Simulation summary

We ran r²SCAN on the (1 1 0) face of LaB₆ (lanthanum hexaboride) (No. 221) (a half layer of LaB₂ termination above 2 B) and found that its E_surf is 1.97 J/m2.